Calculated properties

* Hg4InBr (P-1): r2SCAN cohesive energy 1.14 eV per atom, electronic density of states at the Fermi level N(EF) 0.11 per eV per atom, bare Sommerfeld coefficient 1.50 mJ/(mol K²), density ρ 9.27 g/cm³, formation enthalpy with spin-orbit coupling -0.187 eV per atom
* Sr₄AuN₂ (Cmcm, #63): r2SCAN+rVV10 energy above the ground-state hull 76 meV/atom, cohesive energy 3.70 eV per atom, electronic density of states at the Fermi level N(EF) 0.35 per eV per atom, bare Sommerfeld coefficient 5.74 mJ/(mol K²), density ρ 5.61 g/cm³, formation enthalpy with spin-orbit coupling -0.668 eV per atom